DFT results

Sc2CdSi2 [P4/mbm] by PET-OMAD-S (machine-learned potential) → G_VRH 53.99 GPa, modulus of elasticity (Hill average) 135.6 GPa, C11 144.0 GPa, C12 63.47 GPa, C13 73.76 GPa, C33 123.6 GPa
RbCuHfSe2S [Cmcm] by r²SCAN (remark: without LO-TO splitting) → top zone-centre optical mode 318 1/cm
hexagonal La3FeGaS7 [P63, hexagonal] by r²SCAN → La-projected mean phonon frequency 103 1/cm, Fe-projected mean phonon frequency 131 1/cm, Ga-projected mean phonon frequency 186 1/cm, S-projected mean phonon frequency 227 1/cm
orthorhombic CaCu2Al5 [Immm, orthorhombic] by r²SCAN → mean Bader basin volume V_Bader of Ca 14.3 Å³, mean Bader basin volume V_Bader of Cu 28.0 Å³, mean Bader basin volume V_Bader of Al 13.3 Å³
Ag2InGaTe4 [I-4] by phonons at Γ and the response to a field (r²SCAN+rVV10) → total (electronic + ionic) dielectric constant passed to AMSET 12.1, effective phonon energy for polar optical scattering 21 meV
P-4m2 AlGaAs2(112) [zincblende (110)] on P-4m2 Si3Ge(112) [diamond structure (110)] by r²SCAN+rVV10 → W_sep 2.47 J m-2, minimum distance across the interface 2.37 angstrom, interface dipole potential step -0.30 eV
arsenopyrite iron arsenide sulfide, vacancy on the As sublattice by r²SCAN with HSE06 band edges (remark: further charges may be stable) → unpaired electron number in the q = +1 state 2, unpaired electron number in the q = -1 state 2
Rb2NbCl6 [Fm-3m] by PBEsol+DMFT → largest persistent d-electron local moment in the paramagnet 0.912 Bohr magnetons, maximum equal-time d-shell moment 1.591 Bohr magnetons
cubic NaScOsH6 [F-43m, cubic], lattice parameters set to NaLaOsH6 values by PBEsol+D3(BJ) → static dielectric constant 59.6
monoclinic Ti2WO6 [C2/m, monoclinic] by r²SCAN+U → elastic stiffness C44 124 GPa, elastic stiffness C55 166 GPa, elastic stiffness C66 120 GPa, elastic stiffness C15 -10.8 GPa, elastic stiffness C25 24.9 GPa, elastic stiffness C35 17.9 GPa
hexagonal AcReH9 [P63/mmc, hexagonal] by r²SCAN → density of states at the Fermi level with spin-orbit coupling 0.14 per eV per atom
orthorhombic CsHoCdTe3 [Cmcm, orthorhombic], substitutional Mg on the Ho site, defect formation energy minimized over growth conditions by r²SCAN+rVV10 with HSE06 band edges (remark: further charges may be stable) → E_f(q = +1, EF = E_VBM) 0.91 eV, E_f(q = 0, EF = E_VBM) 0.67 eV, E_f(q = -1, EF = E_VBM) 1.05 eV
Sc5GeS5 [C2/m] by r²SCAN → Sc–S nearest-neighbor distance 2.56 angstrom, Sc–Ge nearest-neighbor distance 2.63 angstrom
tetragonal CaRu4B4 [P42/nmc, tetragonal] by r²SCAN → Ru 4d orbital occupancy per atom 7.3, barycentre of the filled part of the Ru 4d band referenced to the Fermi energy -2.82 eV, B 2p orbital occupancy per atom 2.4, barycentre of the filled part of the B 2p band referenced to the Fermi energy -4.11 eV
BaIrO5 [P-1] by r²SCAN → elastic stiffness C45 -4.4 GPa, elastic stiffness C46 8.9 GPa, elastic stiffness C56 2.8 GPa
PtTe2 [P-3m1], Ge substituting for Te, 1 in 18 by HISS → density of states within about 0.4 eV of the Fermi energy 0.190 states/eV per atom
orthorhombic CuAsSe2 [Pnma, orthorhombic] by HSE06+D3 → formation enthalpy -0.14 eV atom⁻¹ [lab value: CuAsSe2 (phase not stated): formation enthalpy -73.8 kJ/mol (298 K, EMF)]
monoclinic ScZrFe [C2/m, monoclinic] by r²SCAN + SOC → μ_orb of Zr (spins ∥ b) -0.005 Bohr magnetons
NaMnInF6 [P42nm] by r²SCAN+U → calculated min. direct gap 3.10 eV, calculated energy gap including spin-orbit interaction 3.10 eV
CsBiF6 [R-3] by r²SCAN → highest polar longitudinal optical phonon frequency 578 1/cm
orthorhombic Ca4PtZn3 [Pmm2, orthorhombic] by r²SCAN → K0 40 GPa
Zr3NbGa2C2 [P3m1] by r²SCAN → modulus of rigidity 96.8 GPa, modulus of elasticity 238 GPa, transverse contraction ratio 0.23, crystal density 6.75 g/cc, modulus of hydrostatic compression 146 GPa, universal elastic anisotropy index 0.08
Sr3Ta4O12F2 [R-3m] by r²SCAN → formation enthalpy -3.41 eV atom⁻¹
LuAgP2S6 [P-31c] by r²SCAN+rVV10 → me* 1.60 m_e
monoclinic K2PuO3 [C2/m, monoclinic] by r²SCAN → formation energy relative to the convex hull 0.0 meV per atom, cohesive energy of the solid 4.80 eV atom⁻¹, crystal density 5.95 g/cc, formation enthalpy with spin-orbit coupling -2.578 eV atom⁻¹
rhombohedral Y8PdTe4Se3 [R-3m, rhombohedral] by r²SCAN+rVV10 → intensity reflection coefficient at 450 nm 25 %, intensity reflection coefficient at 550 nm 26 %, intensity reflection coefficient at 633 nm 34 %, intensity reflection coefficient at 650 nm 36 %
orthorhombic Cu23O12 [P222, orthorhombic] by r²SCAN → modulus of rigidity 10 GPa, modulus of elasticity 28 GPa
cubic ordered In0.75Ga0.25Sb(110) surface [P-43m, cubic], InGaSb2 termination above Sb, from the bulk band edges by r²SCAN+rVV10 → surface ionisation energy 4.73 eV
orthorhombic PbReO4Cl [Pmn21, orthorhombic] by r²SCAN → B/G 1.70, longitudinal speed of sound 2.57 km s⁻¹, shear sound velocity 1.48 km s⁻¹, vm 1.64 km s⁻¹, Debye temperature (ΘD) 188 K, minimum lattice thermal conductivity κ_min 0.46 W/m-K
4H-carborundum, interstitial W by DD-RSH-CAM → (4+/3+) defect level above the top of the valence band 0.28 eV, (4+/3+) defect level below the bottom of the conduction band 3.08 eV, (3+/2+) defect level above the top of the valence band 0.72 eV, (3+/2+) defect level below the bottom of the conduction band 2.64 eV, (2+/+) defect level above the top of the valence band 1.31 eV, (2+/+) defect level below the bottom of the conduction band 2.05 eV
tetragonal CaLa2PtN [P4/mmm, tetragonal] by PET-MAD-S 1.6 (machine-learned potential) → wavenumber of the lowest-lying optical phonon at the Brillouin zone centre (negative if imaginary) -54.79 1/cm
55.4HfO2–35.9TiO2–8.7Y2O3 glass (mol%) by r²SCAN with HSE06's shift (remark: a learned potential made the glass) → calculated Tauc gap 4.37 eV, real part of the refractive index at 633 nm 2.169